Calculated properties

[DFT (r2SCAN)] rhombohedral K8Na3Tl13 intermetallic in R-3m, (10-11) facet, top layer Na, then 2 K and, on the other side, top layer 2 K, then Tl: average surface energy of the two slab faces = 0.29 J m⁻², mean surface stress (fxx + fyy)/2 (tension positive) = 0.1 N/m
[r2SCAN+rVV10] Tb2ErIn3Te6 in C2/m (remark: 4f levels left out): bandgap calculated with spin–orbit coupling (SOC) = 0.00 eV
[r2SCAN shifted to the HSE06 gap with spin–orbit coupling] KPb2(CO3)2F in P63/mmc: ordinary refractive index at 589 nm = 2.04, index of refraction along c at a wavelength of 589 nm = 1.79
[r2SCAN+U+rVV10 shifted to the HSE06 gap] monoclinic BaCa2MnCl8 (barium calcium manganese chloride) in P2/m: n∞ = 1.70, electronic dielectric constant = 2.90, index of refraction n for 589 nm light = 1.73, zero-frequency electronic birefringence Δn(0) = 0.026, double refraction for 589 nm light = 0.027, Abbe's number = 43
[r2SCAN+rVV10] MnRhTe4 in P2/m: elastic constant C46 = -9.2 GPa
[DFT (r2SCAN)] trigonal SrBi2O6 (strontium bismuth oxide) in P-31m, temperature: 300, grain: 50: lattice thermal conductivity along [001] at 300 K obtained by solving the BTE with r2SCAN force constants = 3.61 W m-1 K-1, fraction of bulk lattice thermal conductivity retained at a grain size of 50 nm at 300 K (r2SCAN) = 55 %
[r2SCAN+rVV10] monoclinic Al2AmCl8 (aluminum americium chloride) in P2/c: unsigned on-site spin magnetic moment (Am, w/ SOC) = 6.47 Bohr magnetons, total spin moment (SOC included) = 6.87 μB per formula unit
[r2SCAN with HSE06 band edges] monoclinic La2O6S in C2/c, F dopant on an O site (FO), 8f position, fractional coordinates 0.25, 0.49, 0.62, synthesis conditions most favouring the defect: defect formation energy ΔHD,q (q = +1, EF = EV) = -2.77 eV, defect formation energy ΔHD,q (q = 0, EF = EV) = 3.00 eV, defect formation energy ΔHD,q (q = -1, EF = EV) = 9.26 eV
[PET-OMAD-S (machine-learned potential)] Ta3NbAsSb3 in Cm: E_form = -0.20 eV atom⁻¹
[HSE06 with spin–orbit coupling] NaNbS2 in P63/mmc: intrinsic thermopower at 600 K = -88 μV/K
[hybrid DFT (HSE06)] trigonal CsTlTe (cesium thallium telluride) in P3m1, (11-20) facet, slab thickness = 9.9 Å: computed band gap = 2.08 eV
[DFT (r2SCAN)] MnGa in R-3m, at 600 K: frequency below which phonons contribute 50% of κL in 100 nm grains = 50 cm^-1, frequency below which phonons contribute 90% of κL in 100 nm grains = 162 cm^-1
[r2SCAN+rVV10 shifted to the HSE06 gap] hexagonal Mo2Se2Te4W in P-6m2: computed absorption onset energy minus bandgap = 0.59 eV, photon energy hν at the 10 per micron onset of direct absorption = 1.73 eV, α at 589 nm (direct transitions only) = 32 per μm, η_max of an ideal 0.5 μm thick solar cell (direct transitions only) = 16.9 %
[DFT (r2SCAN)] tetragonal Sr2Ir3CuGa4 intermetallic in P-4m2: real permittivity ε′ at 633 nm = -5.3, imaginary relative permittivity (2nk) at 633 nm = 18
[r2SCAN+rVV10 with HSE06 band edges] Mg2CdZnSe4 in I-42m, interstitial H, in the growth that favours it most: defect formation energy ΔHD,q (q = +1, EF = EV) = 0.39 eV, defect formation energy ΔHD,q (q = -1, EF = EV) = 3.88 eV
[r2SCAN+rVV10] Al2SbP in I-42d, neutral P vacancy, P-rich: unrelaxed defect formation energy = 4.78 eV, total magnetic moment change ΔM = 1 Bohr magnetons
[r2SCAN shifted to the HSE06 gap] rhombohedral alite (Ca3O5Si): photon energy hν at the 1 per micron onset of direct absorption = 5.07 eV, computed absorption onset energy minus bandgap = 0.19 eV, photon energy hν at the 10 per micron onset of direct absorption = 6.56 eV, α at 589 nm (direct transitions only) = 0.00 per μm, η_max of an ideal 0.5 μm thick solar cell (direct transitions only) = 0.0 %
[DFT (r2SCAN)] PdSn in Pnma, (110) surface, 5.0 Å film: computed band gap = 0.00 eV [expt.: bulk PdSn (B31, Pnma): band gap = 0 eV (a metal, no gap)]
[DFT (r2SCAN)] monoclinic Zr4Mn2In5 intermetallic in P2/m: V/N = 21.2 Å³/atom
[r2SCAN+U] CoAl2O4 in Fd-3m: Co phonon band center = 230 cm^-1, Al phonon band center = 426 cm^-1, O phonon band center = 519 cm^-1
[r2SCAN with spin–orbit coupling] orthorhombic PbS (lead sulfide) in Pnma (remark: The undoped crystal's own electrons and holes change the coefficient by 10 μV/K or more up to 10¹⁸ per cm³ at 900 K, and the second set's often at heavier doping and lower temperature too. Those values hang on the gap, and on giving electrons and holes the same relaxation time. r2SCAN usually makes a gap too narrow. HSE06 gives these bands a gap of 1.31 eV): 600 K conductivity-to-relaxation-time ratio (undoped) = 0.00023 ×10¹⁸ per Ω m s, 900 K conductivity-to-relaxation-time ratio (undoped) = 0.015 ×10¹⁸ per Ω m s
[DFT (r2SCAN)] Ti2FeCu in P4/mmm: E_form = -0.12 eV atom⁻¹
[r2SCAN+rVV10] trigonal RaSr2S3 (radium strontium sulfide) in P-3m1: energy above the convex hull = 25 meV atom⁻¹, cohesive energy Ec = 4.86 eV atom⁻¹, density = 4.61 g cm⁻³, E_form (SOC) = -2.398 eV atom⁻¹
[r2SCAN+rVV10] Cs4KCuO2S in P4/mmm: m*_DOS (electrons) = 0.73 m0, NC (300 K) = 1.6e+19 cm⁻³, energy distance from the lowest conduction band to the next = 0.99 eV, hole effective mass = 2.7 m0, density-of-states mass md* for holes = 8.7 m0, effective density of states in the valence band at 300 K = 6.4e+20 cm⁻³